KHP2O6 (space group C2)
functional: r2SCAN
unit cell volume (20 atoms): 276.6 Å³

Sc3NbH8 (space group Pm-3m)
functional: r2SCAN
unit cell volume: 103.3 Å³
number of atoms in the cell: 12

In2AlN3 (space group P3m1)
functional: PBEsol
unit-cell volume: 82.61 Å³
number of atoms in the cell: 6
volume per atom: 13.77 Å³

Pb2SnNbO6 (space group P4/mmm)
functional: MACE-MPA-0 (machine-learned potential)
unit cell volume (Z = 1): 140.3 Å³
volume per atom: 14.03 Å³

C6H4S4 (space group P-1)
functional: r2SCAN+D3(BJ)
volume of the unit cell (Z = 4): 793.5 Å³

Ca3Zn2P4 (space group C2/m)
functional: r2SCAN
cell volume V (18 atoms): 365.4 Å³

α-WO3 (space group P4/ncc)
functional: PET-OMat-S (machine-learned potential)
cell volume V: 229.3 Å³
number of formula units Z: 4

rock-salt GeS (space group Fm-3m)
functional: LDA
conventional cell volume (8 atoms): 149.9 Å³

Hf4ZrAl (space group P-6)
functional: PBEsol
volume of the unit cell (6 atoms): 124.0 Å³
volume per atom: 20.66 Å³

SnPtO4 (space group P2/m)
functional: MS-B86bl
volume of the unit cell: 70.47 Å³
number of atoms in the cell: 6

HfTiMoCu (space group P4mm)
functional: HSE06
cell volume: 65.98 Å³
number of atoms in the cell: 4
volume per atom: 16.50 Å³

NiAs-type NiTe (space group P63/mmc)
functional: PBEsol
conventional cell volume: 70.80 Å³
number of atoms in the cell: 4

NaCuHgSnSe4 (space group I-4)
functional: optPBE-vdW
cell volume (16 atoms): 460.0 Å³

IrPdCuAl (space group F-43m)
functional: r2SCAN
unit-cell volume (Z = 4): 213.2 Å³

Sc3Te2Se2 (space group C2/m)
functional: r2SCAN
volume of the conventional unit cell (Z = 2): 356.2 Å³
volume per atom: 25.45 Å³

Hf2Ti4Al3C3 (space group C2/c)
functional: r2SCAN
volume of the unit cell (Z = 4): 696.5 Å³
volume per atom: 14.51 Å³

Cs5KAsI3 (space group Amm2)
functional: r2SCAN
conventional cell volume: 1177 Å³
number of atoms in the cell: 20

BeHgS2 (space group P-4m2)
functional: r2SCAN
conventional cell volume: 78.24 Å³
number of atoms in the cell: 4

MnCuGa (space group Imma)
functional: r2SCAN
volume of the unit cell: 166.1 Å³
number of formula units Z: 4

Zn5S4Se (space group R3m)
functional: r2SCAN+D4
volume of the conventional unit cell (hexagonal axes): 598.6 Å³
number of formula units Z: 3

Pb2GeSe4 (space group P2_1/m)
functional: r2SCAN
unit cell volume: 400.7 Å³
number of atoms in the cell: 14
volume per atom: 28.62 Å³

NiAsO3 (space group R-3)
functional: r2SCAN+U
volume of the unit cell (hexagonal axes): 342.9 Å³
number of formula units Z: 6

CaTiS3 (space group I4/mcm)
functional: MACE-MPA-0 (machine-learned potential)
conventional cell volume (20 atoms): 410.0 Å³

InGa4N5 (space group I-4m2)
functional: r2SCAN
unit-cell volume: 243.6 Å³
number of formula units Z: 2

AgCuZnSiSe4 (space group I-4)
functional: HSE06
unit cell volume (16 atoms): 366.2 Å³

Ru3Ir (space group P-6m2)
functional: PBEsol
volume of the unit cell (4 atoms): 54.00 Å³
volume per atom: 13.50 Å³

IrRu (space group P4/mmm)
functional: PBE
conventional cell volume (Z = 1): 28.28 Å³

Mg6ZnGa2 (space group P-62m)
functional: r2SCAN
cell volume V: 175.0 Å³
number of formula units Z: 1

Rb2ReF6 (space group P-3m1)
functional: PBEsol
cell volume V (Z = 1): 148.1 Å³

Sr2FeO3 (space group Immm)
functional: r2SCAN-L
volume of the unit cell: 176.3 Å³
number of atoms in the cell: 12

TaPt3 (space group Pm-3m)
functional: LAK
unit-cell volume: 64.74 Å³
number of atoms in the cell: 4

pyrite-type PtSb2
functional: B3LYP
cell volume: 287.3 Å³
number of atoms in the cell: 12